| Compound | Symmetry | System | Theory | Remark | Result | measured |
|---|---|---|---|---|---|---|
| Ti2MoAu | Fm-3m | - | PBEsol+DMFT | - | Sommerfeld coefficient γ 11.072 mJ/(mol K²) | - |
| NbV2Pd9 | P4/mmm | - | DFT-r2SCAN | - | distance to the convex hull 15 meV atom⁻¹; E_coh 4.71 eV/atom; density of states at the Fermi energy 0.50 per eV per atom; band-structure Sommerfeld coefficient γ_band 14.0 mJ/(mol K²); crystal density 10.69 g/cm^3 | - |
| ThPa4O10 | R-3m | - | DFT-r2SCAN | - | distance to the convex hull 10 meV atom⁻¹; E_coh 7.89 eV/atom; density of states at the Fermi energy 0.34 per eV per atom; band-structure Sommerfeld coefficient γ_band 12.2 mJ/(mol K²); crystal density 10.6 g/cm^3; formation energy with SOC -3.912 eV/atom | - |
| NbSn2PtS8 | P2/m | - | PBEsol+DMFT | - | Sommerfeld coefficient γ 15.60 mJ/(mol K²) | - |
| CuAl2-type Ta2Ni | - | - | PBEsol+DMFT | - | Sommerfeld coefficient γ 7.941 mJ/(mol K²) | - |
| NbCo3 | I4/mmm | pressure: 3 GPa | PBEsol+DMFT | - | Sommerfeld coefficient γ 26.088 mJ/(mol K²) | - |
| Sc4Ir2Cu3 | P-3m1 | - | DFT-r2SCAN | - | distance to the convex hull 94 meV atom⁻¹; E_coh 5.25 eV/atom; density of states at the Fermi energy 0.50 per eV per atom; band-structure Sommerfeld coefficient γ_band 10.53 mJ/(mol K²); crystal density 8.51 g/cm^3; formation energy with SOC -0.568 eV/atom | - |
| pyrite-type NiP2 | - | - | DFT-r2SCAN | - | S_vib(50 K) 1.2 J/(mol K); S_vib(100 K) 9.0 J/(mol K); S_vib(200 K) 33.9 J/(mol K); S_vib(298 K) 56.4 J/(mol K); S_vib(600 K) 103.5 J/(mol K); S_vib(1000 K) 140.4 J/(mol K) | NiP2 (C2/c): standard entropy = 73.3 J/(mol K) (298 K) |
| Hf6CoTe2 | P-62m | - | PBEsol+DMFT | - | Sommerfeld coefficient γ 11.646 mJ/(mol K²) | - |
| Ca3InAs2N | Immm | - | DFT-r2SCAN | - | distance to the convex hull 43 meV atom⁻¹; E_coh 3.79 eV/atom; density of states at the Fermi energy 0.005 per eV per atom; band-structure Sommerfeld coefficient γ_band 0.084 mJ/(mol K²); crystal density 4.30 g/cm^3 | - |
| Y3PdAg2In3 | P-62m | - | DFT-r2SCAN | - | distance to the convex hull 2 meV atom⁻¹; E_coh 3.91 eV/atom; density of states at the Fermi energy 0.49 per eV per atom; band-structure Sommerfeld coefficient γ_band 10.35 mJ/(mol K²); crystal density 7.59 g/cm^3 | - |
| La3CuNi | Cmcm | - | PBEsol+DMFT | - | Sommerfeld coefficient γ 17.460 mJ/(mol K²) | - |
| CoNi2Sb8 | P-1 | - | PBEsol+DMFT | - | Sommerfeld coefficient γ 13.09 mJ/(mol K²) | - |
| Cu9Al4 (Cu → Co substitution at 14 of 36 Cu sites) | - | - | DFT-r2SCAN | it fails the test of stability | ΔV/V on formation from the elements -4.35 %; enthalpy of formation from the elements -0.202 eV/atom; energy above the convex hull of competing phases 0.12 eV/atom | - |
| Ni2In3 | P-3m1 | - | PBEsol+DMFT | - | Sommerfeld coefficient γ 4.590 mJ/(mol K²) | - |
| amorphous Si41H38N21 at 2.170 g/cm³ | - | - | r²SCAN+rVV10 | a learned potential made the glass | vibrational entropy at room temperature 1.34 k_B per atom; zero-point energy 143 meV atom⁻¹ | - |